DFT results

SrAu$_{2}$(SO$_{4}$)$_{4}$ (C2/c) by r2SCAN => computed least direct gap with spin-orbit coupling 2.33 eV